[r²SCAN] HfVGe4 in C2/m: formation energy = -0.1 eV per atom
[HSE] NpCl2F2 in P-1, #2: calculated band gap = 3.3 eV
[r2SCAN with HSE06 band edges] Ca2Ge in Pnma, #62, yttrium substitutional on calcium (Y_Ca), site 4c at 0.15 0.25 0.58, in the growth that favours it most: formation energy with Fermi level in mid gap = 0.02 eV
[HSE] tetragonal scheelite BiVO4 in I41/a, (101) surface, ending in Bi over O, from the bulk band edges: surface electron affinity = 3.3 eV
[HISS] Ga2AlAs2P in Cm (remark: doubtful: it includes the strain energy of another functional's geometry): energy of mixing from Ga2AlP3 and Ga2AlAs3 in the Cmc21 structure = 6.818 meV/atom
[r²SCAN] ZrNb4Ir5 in P4/mmm, #123: unscreened plasma energy of free electrons = 6.92 eV, least unscreened plasma energy over polarisations = 6.37 eV, lowest plasmon = 13.25 eV, sunlight absorbed by an opaque piece = 37 %, daylight through a 10 nm film = 14 %, width of hyperbolic range = 0.00 eV
[r²SCAN] Zr10Ge7 in P-31m: resistivity at 300 K (a) = 120 μΩ cm, resistivity at 300 K (c) = 34 μΩ cm
[r²SCAN] Ba2MgAg4Zn3 in P-4m2 (remark: metallic, and in good metals electrons carry most of the heat): bulk over shear modulus = 4.91, longitudinal sound speed = 3.05 km/s, transverse sound speed = 1.22 km/s, mean sound speed = 1.38 km/s, Debye temperature = 143 K, minimum lattice thermal conductivity = 0.37 W/(m K)
[GGA-PBEsol] GaAl2As3 in I-4m2, #119: lowest optical phonon at the zone centre (negative if imaginary) = 78.05 cm⁻¹, mean lattice thermal conductivity at 300 K = 37.71 W/(m K), lattice thermal conductivity across the c axis at 300 K = 40.91 W/(m K), mean lattice thermal conductivity at 300 K with a single isotope of each element = 38.07 W/(m K)
[PBE+D3] Ba2SmInTe5 in Cmc21 (remark: 4f levels left out): calculated band gap = 0.6 eV
[r2SCAN+rVV10 shifted to the HSE06 gap] HoErNCl3 in C2/m (remark: 4f levels left out): onset of direct absorption at 1 per μm = 3.88 eV, calculated onset above band gap = 0.82 eV, onset of direct absorption at 10 per μm = 4.64 eV, direct absorption at 589 nm = 0.00 per μm, efficiency of an ideal solar cell 0.5 μm thick by direct absorption = 0.1 %
[r2SCAN with HSE06 band edges] BaSr3O4 in Cmmm, #65, vanadium substitutional on strontium, site 2b at 0.5 0 0, in the growth that favours it most: formation energy with Fermi level at valence band top (charge +3) = -6.14 eV, formation energy with Fermi level at valence band top (charge +2) = -4.23 eV, formation energy with Fermi level at valence band top (charge +1) = -1.39 eV, formation energy with Fermi level at valence band top (charge 0) = 1.87 eV
[r2SCAN+rVV10] C15H11N3O6 in P-1, #2: electrons per atom (filled shells, C 2p) = 2.6, band centre from the valence band top (filled shells, C 2p) = -4.74 eV, electrons per atom (filled shells, H 1s) = 0.6, band centre from the valence band top (filled shells, H 1s) = -6.19 eV, electrons per atom (filled shells, O 2p) = 4.6, band centre from the valence band top (filled shells, O 2p) = -3.31 eV
[r2SCAN+rVV10] BaSrNiCu in R3m, #160: interband ε2 (0.5 eV) = 34, interband ε2 (0.75 eV) = 36, interband ε2 (1 eV) = 22, interband ε2 (1.25 eV) = 17, interband ε2 (1.5 eV) = 14, interband ε2 (2 eV) = 14
[GGA-PBEsol] Na2SnMg2Te4 in C2/m, #12 (remark: doubtful): mean electronic relative permittivity = 8.889, long-wavelength refractive index (mean over directions) = 2.982
[r2SCAN+DMFT at 600 K] KMoO2 in R-3m, #166, double counting: following, kelvin: 600: magnetic ions' share of the states at the poorer edge of the gap by DMFT, taken as 0 if there is no gap or a wide band sets it = 83 %
[linear response in PBEsol] Li2Pd2H3 in Cmmm, #65: electron-phonon coupling λ = 0.45
[r²SCAN] Cu3O2 in R-3m: shear modulus = 12 GPa, Young's modulus = 35 GPa
[a dielectric-dependent hybrid+SOC] SrGeO3/Na0.5Ag0.5TaO3 on SrGeO3(001) (remark: this method failed a lab check: barrier for electrons): electron barrier from the first layer into the second = 1.28 eV
[r2SCAN+rVV10] amorphous Zr53Si47 oxide (remark: a learned potential made the glass): harmonic heat capacity (100 K) = 0.208 J/(g K), harmonic heat capacity (150 K) = 0.322 J/(g K), harmonic heat capacity (200 K) = 0.413 J/(g K), harmonic heat capacity (250 K) = 0.486 J/(g K), harmonic heat capacity (300 K) = 0.542 J/(g K), harmonic heat capacity (400 K) = 0.622 J/(g K)
[GGA-PBEsol] La3N2S in P-3m1: density of states within about 0.4 eV of the Fermi level = 0.263 states/eV per atom
[r2SCAN+SOC] Hg2ZnS3 in Cmc2_1, #36, p-type carriers (remark: The undoped crystal's own electrons and holes change the coefficient by 10 μV/K or more up to 10¹⁸ per cm³ at 600 K and up to 10¹⁹ at 900 K, and the second set's often at heavier doping and lower temperature too. Those values, of which some even have their sign reversed, hang on the gap, and on giving electrons and holes the same relaxation time. r2SCAN usually makes a gap too narrow. HSE06 gives these bands a gap of 1.25 eV): Seebeck coefficient at 300 K (doping 1e+18 per cm³) = 521 μV/K, Seebeck coefficient at 300 K (doping 1e+19 per cm³) = 328 μV/K, Seebeck coefficient at 300 K (doping 1e+20 per cm³) = 161 μV/K, Seebeck coefficient at 300 K (doping 1e+21 per cm³) = 57 μV/K
[r2SCAN+rVV10] Y2Te5O13 in P-1, #2: rms displacement along one axis at 0 K (Y) = 0.037 Å, rms displacement along one axis at 0 K (Te) = 0.034 Å, rms displacement along one axis at 0 K (O) = 0.062 Å
[EAM (force field)] Fe2Pt3 in I4/mmm, #139, on the lattice of Fe2Ni3: lowest optical phonon at the zone centre (negative if imaginary) = 83.48 cm⁻¹
[r²SCAN] La2Pt3CuZn4 in P-4m2: width of hyperbolic range = 0.00 eV, mean interband ε2 from 800 to 2500 nm = 43
[r²SCAN] Fe5Ga in Cmmm, #65: width of hyperbolic range = 0.00 eV, mean interband ε2 from 800 to 2500 nm = 34
[r²SCAN] Zr4RuBi2 in I4/mcm, #140: volume = 24 Å³ per atom
[HSE] Cd2ZrO4 in P4_322, #95: calculated least direct gap = 3.38 eV, calculated band gap with spin-orbit coupling = 3.37 eV, density = 6.34 g/cm³, energy above competing phases = 10 meV/atom
[r2SCAN+rVV10] YTe2Se in Cmcm, #63: bulk modulus = 50 GPa
[r²SCAN] YPd2GeSi in P4/nmm, #129: absorption of a small sphere in water (400 to 700 nm) = 26 μm²/μm³, absorption of a small sphere in water (700 to 1350 nm) = 5.7 μm²/μm³
[HSE] Al2Si2TeSe in P2/m, #10: calculated smallest direct gap = 1.838 eV
[r²SCAN] InGaSbN in P4/nmm, #129: volume = 20 Å³ per atom